[rVV10] rhombohedral NbS2H in R3m: C13 = 12.54 GPa, C33 = 50.83 GPa, C44 = 12.39 GPa, νH = 0.257
[hybrid DFT (HSE06)] A-site-ordered perovskite YCu3Mn4O12 in Im-3: calculated bandgap Eg for a single spin orientation = 3.34 eV
[DFT (r2SCAN)] orthorhombic SrCa3Si2 in Pmc2_1 (remark: signs depend on the cell's orientation): piezoelectric tensor component e15 = 0.31 C/m2, piezoelectric tensor component e24 = -0.14 C/m2, piezoelectric tensor component e31 = 0.07 C/m2, piezoelectric tensor component e32 = -0.26 C/m2, piezoelectric tensor component e33 = 0.27 C/m2
[r2SCAN + spin-orbit coupling] tetragonal AgZn2AlSe4 in I-42m: intrinsic carrier conc. (T = 900 K) = 1.8e+15 per cm³
[v2-sregTM] monoclinic BiIn3Te6 in P2_1/m, freestanding sheet, 2 layers: surface electron affinity = 4.38 eV
[r2SCAN+rVV10] rhombohedral Sr2RhP in R3m: width of the energy range where the principal components of Re ε differ in sign = 0.74 eV, mean imaginary part of the interband dielectric function from 800 to 2500 nm = 20
[DFT (r2SCAN)] vaterite-type YBO3 in C2/c: E_above_hull = 0.0 meV per atom, E_coh per atom = 7.14 eV per atom, crystal density = 4.50 g/cm^3
[DFT (r2SCAN)] trigonal PdIrSbO6 in P-31c: abs(m_spin) on Pd (SOC) = 0.95 Bohr magnetons, abs(m_spin) on Ir (SOC) = 0.50 Bohr magnetons, total spin magnetic moment with spin-orbit coupling = 0.18 μB per formula unit
[DFT (r2SCAN)] hexagonal Ba5Re3O15Br in P6_3cm: B/G = 2.36, longitudinal sound velocity vL = 3.80 km/s, shear sound velocity = 1.98 km/s, average sound velocity = 2.21 km/s, Debye temperature (ΘD) = 256 K, minimum lattice thermal conductivity = 0.65 W/(m·K)
[DFT (r2SCAN)] ScMgMo in P4/nmm: electronic DOS at the Fermi energy = 0.65 per eV per atom
[r2SCAN+rVV10 with HSE06 band edges] tetragonal Ba2OTe in P4/nmm, Ba vacancy (VBa), site 2a at 0.75 0.25 0, in the growth that favours it most (remark: further charges may be stable): E_f(q = -2, EF = E_VBM) = 3.98 eV
[DFT (r2SCAN)] cubic Cs4SrNp3O12 in Im-3m: E_above_hull = 30 meV per atom, E_coh per atom = 5.43 eV per atom, crystal density = 7.29 g/cm^3, ΔEf with SOC = -2.876 eV per atom